DFT results

Q: What does r2SCAN give for a dilute Pb solute in Ti2Ge3Si in C2221?
A: The Pb solution energy E_sol is 1.45 eV, the lead solution energy E_sol at saturation is 1.45 eV and the volume change per Pb solute atom is 14.5 Å^3.